Computed values

Crystal & Space group & Theory & Result \\
\hline
TiP$_{2}$S$_{6}$ & Fdd2, No. 43 & r²SCAN+rVV10 & cell volume V 1788 Å³; number of atoms in the cell 72; volume per atom 24.83 Å³ \\
Li3Mn2Cl8 & P2/c & r²SCAN+U+rVV10 & cell volume V (26 atoms) 527.8 Å³ \\
InSbNAs & P3m1, No. 156 & DFT-PBEsol & unit-cell volume 89.15 Å³; number of formula units Z 1 \\
Ba2CaMg3P4 & P42/mcm & r²SCAN+rVV10 & cell volume V (Z = 2) 507.8 Å³ \\